PET-MAD-S 1.6+D3(BJ) (machine-learned potential) run on Al5C3N (space group P63mc) finished: stiffness matrix element C44 = 105.9 GPa, polycrystalline Poisson's ratio ν (Hill average) = 0.211, speed of sound (longitudinal, polycrystalline) = 10.10 km s⁻¹, transverse sound velocity v_t of the polycrystalline aggregate = 6.111 km s⁻¹, θ_D from the mean sound velocity = 899.2 K
PET-OMAD-S (machine-learned potential) run on YScAuAg (space group P4mm) finished: stiffness matrix element C44 = 39.92 GPa, polycrystalline Poisson's ratio ν (Hill average) = 0.332, speed of sound (longitudinal, polycrystalline) = 3.833 km s⁻¹, transverse sound velocity v_t of the polycrystalline aggregate = 1.923 km s⁻¹, θ_D from the mean sound velocity = 233.6 K
MACE-MPA-0 (machine-learned potential) run on RbK4CuO2Se (space group P4/mmm, No. 123) finished: stiffness matrix element C44 = 5.46 GPa, polycrystalline Poisson's ratio ν (Hill average) = 0.302, speed of sound (longitudinal, polycrystalline) = 3.650 km s⁻¹, transverse sound velocity v_t of the polycrystalline aggregate = 1.944 km s⁻¹, θ_D from the mean sound velocity = 211.4 K
PET-OMAD-S (machine-learned potential) run on Al2AsSb (space group P3m1, No. 156) finished: stiffness matrix element C44 = 25.79 GPa, polycrystalline Poisson's ratio ν (Hill average) = 0.280, theoretical Vickers hardness (H_v, empirical model) = 4.438 GPa, speed of sound (longitudinal, polycrystalline) = 4.895 km s⁻¹, transverse sound velocity v_t of the polycrystalline aggregate = 2.705 km s⁻¹, θ_D from the mean sound velocity = 303.3 K
PET-OMat-S (machine-learned potential) run on VIr4Pd3 (space group I4/mmm, No. 139) finished: stiffness matrix element C44 = 149.0 GPa, polycrystalline Poisson's ratio ν (Hill average) = 0.288, speed of sound (longitudinal, polycrystalline) = 5.045 km s⁻¹, transverse sound velocity v_t of the polycrystalline aggregate = 2.754 km s⁻¹, θ_D from the mean sound velocity = 374.8 K
SevenNet-0 (machine-learned potential) run on Sc3IrO (space group R-3c, No. 167) finished: stiffness matrix element C44 = 70.62 GPa, polycrystalline Poisson's ratio ν (Hill average) = 0.262, speed of sound (longitudinal, polycrystalline) = 4.991 km s⁻¹, transverse sound velocity v_t of the polycrystalline aggregate = 2.835 km s⁻¹, θ_D from the mean sound velocity = 377.0 K
SevenNet-l3i5 (machine-learned potential) run on NaBe4P3 (space group R-3m, No. 166) finished: stiffness matrix element C44 = 30.08 GPa, polycrystalline Poisson's ratio ν (Hill average) = 0.289, speed of sound (longitudinal, polycrystalline) = 8.115 km s⁻¹, transverse sound velocity v_t of the polycrystalline aggregate = 4.422 km s⁻¹, θ_D from the mean sound velocity = 602.7 K
PET-MAD-S 1.6 (machine-learned potential) run on Mg5Rh4Pt (space group P4/mmm) finished: stiffness matrix element C44 = 79.55 GPa, polycrystalline Poisson's ratio ν (Hill average) = 0.254, speed of sound (longitudinal, polycrystalline) = 5.002 km s⁻¹, transverse sound velocity v_t of the polycrystalline aggregate = 2.873 km s⁻¹, θ_D from the mean sound velocity = 386.8 K
MACE-MPA-0 (machine-learned potential) run on SnSi3CGe3 (space group R3m, No. 160) finished: stiffness matrix element C44 = 29.85 GPa, polycrystalline Poisson's ratio ν (Hill average) = 0.305, theoretical Vickers hardness (H_v, empirical model) = 5.337 GPa, speed of sound (longitudinal, polycrystalline) = 5.340 km s⁻¹, transverse sound velocity v_t of the polycrystalline aggregate = 2.831 km s⁻¹, θ_D from the mean sound velocity = 344.9 K
GFN1-xTB (tight binding) run on Pb5CdSe3Te3 (space group P3m1, No. 156) finished: stiffness matrix element C44 = 37.00 GPa, polycrystalline Poisson's ratio ν (Hill average) = 0.350, speed of sound (longitudinal, polycrystalline) = 3.499 km s⁻¹, transverse sound velocity v_t of the polycrystalline aggregate = 1.679 km s⁻¹, θ_D from the mean sound velocity = 185.3 K
vdW-DF3-opt1 run on Cs2AgAuSe2 (space group P-6m2) finished: stiffness matrix element C44 = 15.11 GPa, polycrystalline Poisson's ratio ν (Hill average) = 0.295, speed of sound (longitudinal, polycrystalline) = 2.966 km s⁻¹, transverse sound velocity v_t of the polycrystalline aggregate = 1.598 km s⁻¹, θ_D from the mean sound velocity = 168.9 K
PET-OMat-S (machine-learned potential) run on Zr2Mn2GaGeC2 (space group P-6m2, No. 187), superlattice with a 1 + 1 repeat finished: stiffness matrix element C44 = 89.28 GPa, highest phonon frequency at q = 0 for the cell used in the calculation = 589.5 cm⁻¹, polycrystalline Poisson's ratio ν (Hill average) = 0.266, speed of sound (longitudinal, polycrystalline) = 5.846 km s⁻¹, transverse sound velocity v_t of the polycrystalline aggregate = 3.303 km s⁻¹, θ_D from the mean sound velocity = 455.0 K
PET-OMat-S+D3(BJ) (machine-learned potential) run on Sn2TeSe6 (space group P-31m, No. 162) finished: stiffness matrix element C44 = 9.69 GPa, highest phonon frequency at q = 0 for the cell used in the calculation = 237.8 cm⁻¹, polycrystalline Poisson's ratio ν (Hill average) = 0.292
PET-OMat-S (machine-learned potential) run on V3AgCu (space group I4mm, No. 107) finished: stiffness matrix element C44 = 41.59 GPa, polycrystalline Poisson's ratio ν (Hill average) = 0.362, speed of sound (longitudinal, polycrystalline) = 5.165 km s⁻¹, transverse sound velocity v_t of the polycrystalline aggregate = 2.400 km s⁻¹, θ_D from the mean sound velocity = 333.8 K
PET-OMat-S (machine-learned potential) run on Y2MoAl3 (space group R-3m, No. 166) finished: stiffness matrix element C44 = 57.73 GPa, polycrystalline Poisson's ratio ν (Hill average) = 0.268, speed of sound (longitudinal, polycrystalline) = 5.602 km s⁻¹, transverse sound velocity v_t of the polycrystalline aggregate = 3.152 km s⁻¹, θ_D from the mean sound velocity = 383.4 K
PET-OMAD-S (machine-learned potential) run on YZrAs (space group I4/mmm) finished: stiffness matrix element C44 = 57.29 GPa, polycrystalline Poisson's ratio ν (Hill average) = 0.265, speed of sound (longitudinal, polycrystalline) = 4.874 km s⁻¹, transverse sound velocity v_t of the polycrystalline aggregate = 2.755 km s⁻¹, θ_D from the mean sound velocity = 328.4 K
PET-OMat-S (machine-learned potential) run on Ti2MoSi2 (space group P4/mbm, No. 127) finished: stiffness matrix element C44 = 121.3 GPa, polycrystalline Poisson's ratio ν (Hill average) = 0.236, speed of sound (longitudinal, polycrystalline) = 7.604 km s⁻¹, transverse sound velocity v_t of the polycrystalline aggregate = 4.468 km s⁻¹, θ_D from the mean sound velocity = 599.4 K
PET-OMat-S (machine-learned potential) run on MgCu2SnTe4 (space group P-42m) finished: stiffness matrix element C44 = 22.19 GPa, polycrystalline Poisson's ratio ν (Hill average) = 0.327, speed of sound (longitudinal, polycrystalline) = 3.479 km s⁻¹, transverse sound velocity v_t of the polycrystalline aggregate = 1.764 km s⁻¹, θ_D from the mean sound velocity = 188.1 K